Calculated properties

Tl2MgSiTe4 [I-42m]; DFT-r2SCAN; volume of the unit cell (Z = 2): 518.9 Å³; volume per atom: 32.43 Å³
PdPtRhNb [I$\bar{4}$m2, tetragonal]; DFT-r2SCAN; volume of the conventional unit cell (8 atoms): 121.2 Å³; volume per atom: 15.15 Å³
PtMn$_{2}$ [Cmmm, orthorhombic]; DFT-r2SCAN; cell volume (Z = 4): 175.8 Å³; volume per atom: 14.65 Å³
TiRb$_{2}$BrCl$_{5}$ [I4mm, tetragonal]; DFT-PBEsol; cell volume: 500.1 Å³; number of atoms in the cell: 18; volume per atom: 27.78 Å³
Pb$_{2}$Cs$_{3}$I$_{4}$Cl$_{3}$ [Imm2, orthorhombic]; r2SCAN+rVV10; cell volume: 1077 Å³; number of atoms in the cell: 24
Nb$_{2}$HfCN$_{2}$ [I4mm, tetragonal]; MACE-MPA-0 (machine-learned potential); unit cell volume (12 atoms): 136.4 Å³; volume per atom: 11.37 Å³
BiNi$_{2}$MgY$_{4}$F [I4/mcm, tetragonal]; DFT-r2SCAN; volume of the unit cell: 789.1 Å³; number of atoms in the cell: 36
PbCO$_{4}$ [P4/nbm, tetragonal]; DFT (LDA); volume of the unit cell (12 atoms): 120.0 Å³
WGa$_{2}$CaTe$_{6}$ [P$\bar{1}$, triclinic]; DFT-r2SCAN; conventional cell volume (80 atoms): 2725 Å³
WBa$_{3}$O$_{6}$ [Fm$\bar{3}$m, cubic]; DFT-HSE06; unit-cell volume (40 atoms): 689.2 Å³
AuCd-type PtMo; DFT-r2SCAN; unit-cell volume: 60.48 Å³; number of atoms in the cell: 4; volume per atom: 15.12 Å³
Co$_{3}$Fe$_{2}$Mn [Cmmm, orthorhombic]; MEAM (force field); conventional cell volume: 138.7 Å³; number of atoms in the cell: 12